{"formula": "zincblende MnN", "xc": "SCAN", "unit-cell volume (8 atoms) [Å³]": 75.44, "volume per atom [Å³]": 9.430}